orthorhombic MgN₂Sn, tin antisite on the magnesium site, at the chemical potentials of the host's decomposition phases
functional: r²SCAN with HSE06 band edges
remark: further charges may be stable
midgap formation energy: -0.01 eV

Cd₂Mg₂SeTe₃ [C2, monoclinic], magnesium monovacancy, at the defect's most favorable μ limit
functional: r²SCAN+rVV10 with HSE06 band edges
remark: further charges may be stable
midgap formation energy: 1.60 eV

KNa2YSi6O15 [Imma], Zr on Y's site, in the growth that favours it most
functional: r²SCAN with HSE06 band edges
remark: further charges may be stable
midgap formation energy: -1.08 eV

Ag2AlBS4 [I-4], B vacancy, in the growth that favours it most
functional: r²SCAN with HSE06 band edges
remark: further charges may be stable
midgap formation energy: 1.66 eV

MgSiSr [Pnma, orthorhombic], interstitial hydrogen, at the defect's most favorable μ limit
functional: r²SCAN with HSE06 band edges
remark: further charges may be stable
midgap formation energy: 0.77 eV

enargite-type Cu₃S₄Sb, substitutional fluorine impurity at the sulfur site, 2a site (0, 0.83, 0.11), most favorable growth conditions for the defect
functional: r²SCAN with HSE06 band edges
remark: further charges may be stable
midgap formation energy: 0.97 eV

Ag₂GeSTe₂ [Cmc2₁, orthorhombic], substitutional fluorine impurity at the tellurium site, at the defect's most favorable μ limit
functional: r²SCAN+rVV10 with HSE06 band edges
midgap formation energy: 0.94 eV

Al₂Ca₃N₄ [C2/c, monoclinic], substitutional magnesium impurity at the aluminum site, at the defect's most favorable μ limit
functional: r²SCAN with HSE06 band edges
remark: further charges may be stable
midgap formation energy: 0.36 eV

Cu2CdGeTeSe3 [Cm], Cu vacancy, in the growth that favours it most
functional: r²SCAN+rVV10 with HSE06 band edges
midgap formation energy: 0.12 eV

O₄SiZn₂-III [Pnma, orthorhombic], silicon antisite on the zinc site, at the defect's most favorable μ limit
functional: r²SCAN with HSE06 band edges
remark: further charges may be stable
midgap formation energy: 0.33 eV

Mg4ZnO5 [C2/m], Mg vacancy, site 4i at 0.2 0 0.8, in the growth that favours it most
functional: r²SCAN with HSE06 band edges
midgap formation energy: 0.87 eV

BaLa₂O₄ [Pnma, orthorhombic], substitutional potassium impurity at the barium site, at the defect's most favorable μ limit
functional: r²SCAN with HSE06 band edges
remark: further charges may be stable
midgap formation energy: -0.47 eV

CuLaSTe [P2₁/c, monoclinic], substitutional nitrogen impurity at the sulfur site, at the defect's most favorable μ limit
functional: r²SCAN with HSE06 band edges
midgap formation energy: 2.21 eV

BeS₄Zn₃ [I-42m, tetragonal], substitutional erbium impurity at the zinc site, 2a site (0, 0, 0), most favorable growth conditions for the defect
functional: r²SCAN with HSE06 band edges
midgap formation energy: 1.44 eV

GaAl7O12 [R-3], Al vacancy, site 18f at 0.0 0.5 0.15, in the growth that favours it most
functional: r²SCAN with HSE06 band edges
midgap formation energy: 1.72 eV

6H-CSi, substitutional titanium impurity at the silicon site, growth environment in which the defect forms most readily, lattice site 2b (1/3, 2/3, 0.83)
functional: r²SCAN with HSE06 band edges
midgap formation energy: 2.26 eV

BaCu₂S₄Sn [P3₁21, trigonal], copper antisite on the barium site, at the defect's most favorable μ limit
functional: r²SCAN with HSE06 band edges
midgap formation energy: 1.37 eV

KO₃P [P2₁/c, monoclinic], substitutional fluorine impurity at the oxygen site, site 4e, (x, y, z) = (0.27, 0.55, 0.03), μ limit with the lowest defect E_form
functional: r²SCAN with HSE06 band edges
midgap formation energy: 0.95 eV

BiIn3S4 [Cc], S on In's site, site 4a at 0.03 0.39 0.78, in the growth that favours it most
functional: r²SCAN+rVV10 with HSE06 band edges
remark: further charges may be stable
midgap formation energy: 1.94 eV

CsNO₂ [P3₁21, trigonal], native oxygen interstitial, at the chemical potentials of the host's decomposition phases
functional: r²SCAN with HSE06 band edges
midgap formation energy: 2.40 eV

MgSe₂Zn [P3m1, trigonal], native selenium interstitial, at the defect's most favorable μ limit
functional: r²SCAN+rVV10 with HSE06 band edges
midgap formation energy: 1.46 eV

Ag2CdSiSe4 [I-42m], Se on Cd's site, in the growth that favours it most
functional: r²SCAN+rVV10 with HSE06 band edges
remark: further charges may be stable
midgap formation energy: 0.89 eV

Be₂Se₃Zn [Cc, monoclinic], substitutional aluminum impurity at the beryllium site, 4a site (0.0, 0.25, 0.5), most favorable growth conditions for the defect
functional: r²SCAN with HSE06 band edges
remark: further charges may be stable
midgap formation energy: 0.29 eV

LuNaS₂ [R-3m, rhombohedral], substitutional zirconium impurity at the lutetium site, at the defect's most favorable μ limit
functional: r²SCAN with HSE06 band edges
remark: further charges may be stable
midgap formation energy: -0.45 eV

kotoite (B₂Mg₃O₆), substitutional samarium impurity at the magnesium site, Wyckoff 4f, x = 0, y = 0.5, z = 0.19, most favourable chemical potentials for this defect
functional: r²SCAN with HSE06 band edges
remark: further charges may be stable
midgap formation energy: 1.14 eV

Cu₂MgS₄Ti [I-42m, tetragonal], magnesium monovacancy, at the defect's most favorable μ limit
functional: r²SCAN with HSE06 band edges
remark: further charges may be stable
midgap formation energy: 0.76 eV

AgAlP₂S₆ [Fdd2, orthorhombic], interstitial hydrogen, at the defect's most favorable μ limit
functional: r²SCAN with HSE06 band edges
midgap formation energy: 1.56 eV

Mg₂P₂Zn [P3m1, trigonal], magnesium antisite on the zinc site, at the defect's most favorable μ limit
functional: r²SCAN with HSE06 band edges
midgap formation energy: 0.15 eV

phenacite-type Ge₃N₄, substitutional oxygen impurity at the nitrogen site, Wyckoff site 2c, x = 1/3, y = 2/3, z = 0.25, in equilibrium with the competing phases the host would decompose into
functional: r²SCAN with HSE06 band edges
midgap formation energy: 0.32 eV

α-FeP₄ [P2₁/c, monoclinic], substitutional carbon impurity at the phosphorus site, site 4e, (x, y, z) = (0.49, 0.22, 0.97), μ limit with the lowest defect E_form
functional: r²SCAN with HSE06 band edges
midgap formation energy: 2.05 eV

Ag₄Ge₂HgS₇ [Cc, monoclinic], substitutional lithium impurity at the mercury site, at the defect's most favorable μ limit
functional: r²SCAN with HSE06 band edges
midgap formation energy: -0.03 eV

Zn2GaO2N [Cmc21], C on O's site, in equilibrium with the phases into which the crystal would decompose
functional: r²SCAN with HSE06 band edges
remark: further charges may be stable
midgap formation energy: 4.26 eV